Computed values

- orthorhombic BeHgMnTe$_{3}$ (Imm2, #44): MACE-MPA-0 (machine-learned potential) (remark: not the ground state) volume of the conventional unit cell 365.9 Å³, number of atoms in the cell 12, volume per atom 30.49 Å³
- HfZrS2Se2 (P2/m): PBE+D3(BJ) volume of the conventional unit cell 138.5 Å³, number of formula units Z 1
- cubic cesium lead bromide: r2SCAN+rVV10 volume of the conventional unit cell (5 atoms) 203.6 Å³
- SmNi2P2 (Fmmm): hybrid DFT (HSE06) volume of the conventional unit cell (20 atoms) 284.9 Å³
- trigonal MgSnZn$_{2}$O$_{4}$ (P3m1, #156): SevenNet-l3i5 (machine-learned potential) volume of the conventional unit cell (Z = 1) 111.6 Å³
- orthorhombic cesium thiocyanate (Pnma, #62): r2SCAN+D3 volume of the conventional unit cell 415.0 Å³, number of atoms in the cell 16
- tetragonal W$_{4}$CS (I$\bar{4}$m2, #119): DFT (PBEsol) volume of the conventional unit cell (12 atoms) 165.0 Å³, volume per atom 13.75 Å³
- BaAuSbTe3 (P21/m): PET-MAD-S 1.6+D3(BJ) (machine-learned potential) volume of the conventional unit cell (Z = 2) 395.5 Å³, volume per atom 32.95 Å³
- Cu5InTe (P4/mmm): DFT (PBEsol) volume of the conventional unit cell (Z = 1) 108.4 Å³
- rhombohedral Sc$_{2}$InGaO$_{6}$ (R3, #146): MACE-MPA-0 (machine-learned potential) volume of the conventional unit cell (hexagonal axes) 353.4 Å³, number of atoms in the cell 30
- orthorhombic YAsTe (Pnma, #62): DFT (r2SCAN) volume of the conventional unit cell (12 atoms) 305.5 Å³
- tetragonal PbB$_{2}$Te$_{4}$ (I422, #97): MACE-MPA-0 (machine-learned potential) volume of the conventional unit cell 402.5 Å³, number of formula units Z 2
- Ni3Ga2Al (P4/mmm): DFT (r2SCAN) volume of the conventional unit cell (6 atoms) 71.12 Å³
- Ag2CdZrTe4 (I-42m): hybrid DFT (HSE06) volume of the conventional unit cell (16 atoms) 547.8 Å³
- rhombohedral Nb$_{2}$GaAl$_{3}$ (R$\bar{3}$m, #166): HISS volume of the conventional unit cell (hexagonal axes) 276.7 Å³, number of atoms in the cell 18
- cubic LiMg$_{2}$Ag (Fm$\bar{3}$m, #225): r2SCAN+D3(BJ) volume of the conventional unit cell 285.1 Å³, number of atoms in the cell 16